monoclinic MgGeI₄ (space group C2/m) by r2SCAN+rVV10 → first-neighbor distance r(Mg–I) 2.93 Å, first-neighbor distance r(Ge–I) 2.99 Å
triclinic Na₆PtF₁₂ (space group P1̄) by r2SCAN → first-neighbor distance r(Pt–F) 1.94 Å, F–F nearest-neighbor distance 1.99 Å, first-neighbor distance r(Na–F) 2.15 Å
rhombohedral MgMnSc₂O₆ (space group R3̄) by r2SCAN+U → first-neighbor distance r(Mn–O) 1.90 Å, first-neighbor distance r(Sc–O) 2.05 Å, first-neighbor distance r(Mg–O) 2.07 Å
monoclinic Am₂AuP₂O (space group C2/m) by r2SCAN → P–P nearest-neighbor distance 2.17 Å, first-neighbor distance r(Am–O) 2.29 Å, first-neighbor distance r(Au–P) 2.41 Å